DFT results

With DFT-r2SCAN, we obtain for cubic MgAg<sub>2</sub>Sn [No. 225] a volume of the unit cell of 311.5 Å³, a number of atoms in the cell of 16 and a volume per atom of 19.47 Å³. Calculations on orthorhombic Ti<sub>2</sub>O [No. 58] with DFT-r2SCAN yield a volume of the conventional unit cell of 72.24 Å³ and a number of atoms in the cell of 6. With DFT (LDA), we obtain for orthorhombic InGaAlAs<sub>3</sub> [No. 44] a unit cell volume (12 atoms) of 287.4 Å³ and a volume per atom of 23.95 Å³. Calculations on cubic AuSnBi [No. 216] with MACE-MPA-0 (machine-learned potential) yield a volume of the conventional unit cell (12 atoms) of 336.8 Å³ and a volume per atom of 28.07 Å³. Calculations on BaCaGa2Al2 [P-3m1] with DFT-r2SCAN yield a unit cell volume (6 atoms) of 159.4 Å³ and a volume per atom of 26.56 Å³. Calculations on Cd6Zn2SSe7 [P3m1] with HISS yield a unit cell volume of 425.4 Å³ and a number of formula units Z of 1. Calculations on rhombohedral BaPbS<sub>2</sub> [No. 166] with DFT-PBEsol yield a unit cell volume (hexagonal axes, Z = 3) of 345.5 Å³. With revTPSS, we obtain for hexagonal RbBeP [No. 194] a volume of the unit cell of 134.6 Å³ and a number of formula units Z of 2. With r²SCAN+rVV10, we obtain for orthorhombic IrPt<sub>2</sub>Zn<sub>5</sub> [No. 62] a conventional cell volume (Z = 4) of 441.3 Å³ and a volume per atom of 13.79 Å³. Calculations on monoclinic Sb<sub>2</sub>Te<sub>3</sub> [No. 15] with DFT (LDA) yield a cell volume (Z = 4) of 630.7 Å³. With r²SCAN+rVV10, we obtain for Y3TeI7 [P3m1] a unit cell volume of 446.7 Å³ and a number of formula units Z of 1. With DFT-PBEsol, we obtain for monoclinic Lu<sub>3</sub>Pd<sub>6</sub>AgAu<sub>2</sub> [No. 12] a unit cell volume (Z = 2) of 402.5 Å³ and a volume per atom of 16.77 Å³. Calculations on Cs2SiOTe2 [P21/m] with DFT-r2SCAN yield a unit cell volume (12 atoms) of 468.6 Å³. Calculations on orthorhombic Ni<sub>2</sub>VPb [No. 25] with DFT-r2SCAN yield a volume of the unit cell (Z = 6) of 393.1 Å³. With DFT-r2SCAN, we obtain for L12 TiAl<sub>3</sub> [No. 221] a unit cell volume of 61.89 Å³ and a number of formula units Z of 1. With rev-vdW-DF2, we obtain for gamma-N (remark: doubtful: two programs disagree under rev-vdW-DF2) a unit cell volume of 85.61 Å³ and a number of atoms in the cell of 4.